DFT results

PET-OMat-S (machine-learned potential) run on CeMgBiSb [P4/nmm] finished: heat of formation = -0.56 eV/atom